Calculated properties

Crystal  Symmetry  System  Method  Remark  Result
C15H11BrO2S  P-1, #2  -  r2SCAN  -  r2SCAN band gap without spin-orbit coupling 2.90 eV
Ga8Zn3Mg2  C2/m, #12  -  r2SCAN  -  calculated band gap 0.0 eV
Cu3AsSe4  Pmn21, #31  -  r2SCAN  -  average Bader charge of Cu 0.44 e; average Bader charge of As 0.56 e; average Bader charge of Se -0.47 e
ilmenite-type lithium niobate  -  tungsten replacing niobium  HSE06  further charges may be stable  (+/-) CTL above the VBM 4.29 eV; (+/-) CTL below the CBM 1.21 eV; (-/3-) CTL above the VBM 5.00 eV; (-/3-) CTL below the CBM 0.50 eV
vacancy-ordered double perovskite cesium hexachlorotungstate(IV)  Fm-3m, #225  -  r²SCAN+U+rVV10  -  Pugh ratio (K/G) 2.34; speed of longitudinal sound waves 2.46 km s⁻¹; v_t 1.28 km s⁻¹; average acoustic velocity 1.43 km s⁻¹; Debye temperature T_D 138 K; lower limit of lattice thermal conductivity 0.29 W m-1 K-1
Al5In2P3As4  R3m, #160  -4.5% [0001] uniaxial strain  r2SCAN  -  lowest optical-branch frequency at the BZ center (negative for an imaginary mode) 37.80 cm^-1; average high-frequency dielectric constant 8.416; isotropically averaged refractive index n(λ → ∞) 2.901
Pt3S8  R-3, #148  -  HSE06  -  electronic density of states near the Fermi level (within about 0.4 eV) 0.324 states/eV per atom
BaIn2ThTe4  P2/m  -  HSE06  -  calculated band gap 0.4 eV
BaMg2IrGe  P4/mmm  -  r2SCAN  -  net magnetization 0.1 μB per atom
Ga2ZnMg  Pnma, #62  -  r²SCAN with the coupling to phonons  -  γ (r2SCAN) 3.45 mJ/(mol K²)
Pt3GaSi5  Imm2  dilute Al solute  r2SCAN  -  Si-site substitutional solution enthalpy of Al -1.12 eV; volume change per Al atom substituting for Si 1.0 Å3
Cs3TeO4F  P-43m, #215  -  HSE06  -  ΔH_f -1.7 eV per atom
amorphous Sn0.4In0.28Al0.25Ga0.07O1.7  -  -  r²SCAN+rVV10  a learned potential made the glass  mass density 5.97 g/cm³
CaAs  P-62m, #189  -  HSE06  -  high-frequency dielectric constant 8.33; refr. index 2.89; birefringence 1.050; below-gap reflectance 0.236; electronic part of the polarisability (α_el) 8.82 Å³ per formula unit
NbBa5N4F2  Amm2, #38  -  r2SCAN  -  shear elastic modulus 22.3 GPa; Young's modulus E 59.4 GPa; Poisson coefficient 0.33; ρ 5.54 g/cm³; bulk modulus 59.0 GPa; elastic anisotropy index Aᵁ 0.52
ReYRa2O6  Fm-3m, #225  -  r2SCAN  -  net magnetization 0.0 μB per atom